Computed values

compound & space group & theory & result \\
\hline
CoMo$_{2}$TiP$_{4}$ & P-3m1 & DFT-r2SCAN & P 3p electron count per atom (filled states) 3.5; E$_{F}$-referenced center of mass of the occupied P 3p partial DOS -4.55 eV \\
Ni$_{2}$YbGe & P6$_{3}$/mmc & DFT-r2SCAN & Ge 4s electron count per atom (filled states) 1.3; E$_{F}$-referenced center of mass of the occupied Ge 4s partial DOS -9.68 eV; Ge 4p electron count per atom (filled states) 3.2; E$_{F}$-referenced center of mass of the occupied Ge 4p partial DOS -3.74 eV \\
Rb2Mo3O9(SeO3) & P63 & DFT-r2SCAN & O 2p electron count per atom (filled states) 4.8; occupied O 2p band center relative to the valence band maximum -2.35 eV \\
YLiFr$_{2}$Br$_{6}$ & Fm-3m & r2SCAN+rVV10 & Y 4d electron count per atom (filled states) 1.7; Br 4p electron count per atom (filled states) 5.6; occupied Br 4p band center relative to the valence band maximum -1.17 eV \\